Task: estimate the r²SCAN result for Pd₂Mg (Pnma).
Answer: calculated band gap 0.0 eV